We ran MACE-MPA-0 (machine-learned potential) on InY₂SbO₇ in Ama2 and found that its conventional cell volume is 583.2 Å³, its number of formula units Z is 4 and its volume per atom is 13.26 Å³.
We ran PBE on half-Heusler PdYSb and found that its cell volume is 288.1 Å³ and its number of formula units Z is 4.
We ran optB86b-vdW on calcium magnesium silicide in Pnma and found that its conventional cell volume (12 atoms) is 269.9 Å³ and its volume per atom is 22.49 Å³.
When thallium(I) periodate in I4₁/a is calculated with r²SCAN+rVV10, the unit-cell volume is 425.3 Å³ and the number of formula units Z is 4.
We ran PBEsol on Au₃Sr₂Ge in R-3m and found that its unit cell volume (hexagonal axes, 18 atoms) is 394.8 Å³.
We ran r2SCAN on lithium niobite in P6₃/mmc and found that its cell volume V is 76.16 Å³ and its number of atoms in the cell is 8.
We ran rev-vdW-DF2 on beta-gallium(II) sulfide in P6₃/mmc and found that its unit cell volume is 173.4 Å³ and its number of formula units Z is 4.
We ran r2SCAN on Mn₃Li₅Sb₄ in P-43m and found that its unit cell volume is 271.0 Å³ and its number of formula units Z is 1.
We ran PBEsol on magnesium sulphate in I-4 and found that its unit cell volume (Z = 2) is 207.4 Å³.
We ran r2SCAN on Ru₂MgGe in Fm-3m and found that its cell volume V (Z = 4) is 221.1 Å³ and its volume per atom is 13.82 Å³.
We ran r2SCAN on LiAgBr2 in P-4m2 and found that its unit cell volume (Z = 1) is 110.5 Å³.
We ran r2SCAN on Al₂Ge in Pmma and found that its volume of the conventional unit cell is 346.5 Å³ and its number of atoms in the cell is 18.